Simulation summary

Crystal; Symmetry; Method; Remark; Result
Bi₄O₉B₂; P2₁/c, #14; RPBE; it relaxed far from the starting structure; "volume of the conventional unit cell 931.8 Å³; number of atoms in the cell 60"
PdRh₂Hf; P4/mmm, #123; LAK; -; "volume of the conventional unit cell 64.09 Å³; number of formula units Z 1"